CoNiGe2 in Pmc21; DFT (r2SCAN); hydrostatic bulk modulus: 147 GPa